Computed values

Compound; Case; Method; Remark; m*_cond ∥ a at T = 300 K [m_e]; Conductivity effective mass m*_σ along c (T = 300 K) [m_e]
A-La2O3; valence-band holes; PBEsol on HSE06 bands + SOC; "Along at least one direction, the mobility isn't converged; At their thermal speed the carriers would travel less than 0.5 nm between collisions, so transport in bands, which the calculation assumes, doesn't hold"; 4.7; 1.3
CdGeP2 chalcopyrite; conduction-band electrons; PBEsol on HSE06 bands; -; 0.13; 0.11